Sc<sub>2</sub>ZrZn(110) surface (space group P4/mmm), 6.8 Å thick film
functional: HISS
remark: doubtful: it includes the strain energy of another functional's geometry
surface energy: 1.5 J/m2

C<sub>2</sub>P<sub>4</sub>O<sub>4</sub>S<sub>4</sub>F<sub>4</sub> (space group P2/c)
functional: r2SCAN+rVV10
mean Bader basin volume (C): 6.9 Å³
mean Bader basin volume (P): 5.9 Å³
mean Bader basin volume (O): 14.8 Å³
mean Bader basin volume (S): 37.8 Å³
mean Bader basin volume (F): 16.0 Å³

Ag<sub>10</sub>InSn (space group C2/m), +3% (001) biaxial strain, out-of-plane dimension fixed
functional: PET-OMat-S (machine-learned potential)
lowest optical phonon at the zone centre (negative if imaginary): 41.74 cm⁻¹

double perovskite Sr<sub>2</sub>MnUO<sub>6</sub>
functional: r2SCAN+U shifted to the HSE06 gap
refractive index at 589 nm (at 4° from c): 2.16
refractive index at 589 nm (along b): 2.17
refractive index at 589 nm (nearly perpendicular to the bc plane): 2.18